Ba3SiN3H (space group Cmce); r²SCAN; electric field gradient Vzz at Si: -2.07 ×10²¹ V/m²; ηQ(Si): 0.63; electric field gradient Vzz at H: -0.062 ×10²¹ V/m²; ηQ(H): 0.87; magnitude of the H quadrupole coupling constant: 0.0043 MHz; highest-frequency H NQR line: 0.0041 MHz